With r²SCAN, we obtain for intermetallic LaAg3 [#63] an occupation n_5d per La atom of 2.3, a centroid of the occupied La 5d PDOS (EF = 0) of -2.27 eV, an occupation n_4f per La atom of 0.2, a centroid of the occupied La 4f PDOS (EF = 0) of -2.06 eV, an occupation n_4d per Ag atom of 9.8 and a centroid of the occupied Ag 4d PDOS (EF = 0) of -5.07 eV.

With HSE, we obtain for the (11-20) facet of Mg2Sn3O8 (magnesium tin oxide) [#186] (outermost layer O, subsurface half a layer of Sn2O2 and Mg2SnO4, from the bulk band edges) a surface electron affinity (EA) of 3.80 eV.

Calculations on Hf2N2S (01-11) with an In2Si2O7 (110) overlayer with r2SCAN+rVV10 yield a separation work of 1.70 J/m^2, a closest atomic contact across the interface of 2.08 Å and an interface dipole potential step ΔV of -0.499 eV.

Calculations on ordered LiTaIrGa0.5Al0.5 [#115] with r²SCAN yield an occupation n_4p per Ga atom of 2.7, a normalized first moment of the occupied Ga 4p projected density of states about the VBM of -3.10 eV, an occupation n_3p per Al atom of 2.6 and a normalized first moment of the occupied Al 3p projected density of states about the VBM of -3.00 eV.